DFT results

When glassy AlZrHfO$_x$ (Al:Zr:Hf = 61:31:8) is calculated with r2SCAN+rVV10 (remark: a learned potential made the glass), the harmonic heat capacity (500 K) is 0.667 J/(g K) and the harmonic heat capacity (600 K) is 0.697 J/(g K).

When glassy SiYBO$_x$ (Si:Y:B = 55:40:5) is calculated with r2SCAN+rVV10 (remark: a learned potential made the glass), the harmonic heat capacity (100 K) is 0.228 J/(g K), the harmonic heat capacity (150 K) is 0.346 J/(g K), the harmonic heat capacity (200 K) is 0.439 J/(g K), the harmonic heat capacity (250 K) is 0.513 J/(g K), the harmonic heat capacity (300 K) is 0.573 J/(g K) and the harmonic heat capacity (400 K) is 0.659 J/(g K).

We ran r2SCAN+rVV10 on amorphous Sn80Zr14Zn6 oxide (remark: a learned potential made the glass) and found that its harmonic heat capacity (500 K) is 0.458 J/(g K) and its harmonic heat capacity (600 K) is 0.474 J/(g K).

We ran r2SCAN+rVV10 on amorphous In79Zn21 oxide (remark: a learned potential made the glass) and found that its harmonic heat capacity (500 K) is 0.432 J/(g K) and its harmonic heat capacity (600 K) is 0.443 J/(g K).